| formula | theory | work of separation (WoS) [J/m^2] | shortest nearest-neighbor distance across the interface [Å] | ΔΦ (ThN relative to TiSi$_2$) [eV] |
|---|---|---|---|---|
| Fm-3m ThN(100) on Cmcm TiSi2(010) | r2SCAN+rVV10 | 3.73 | 3.14 | -2.68 |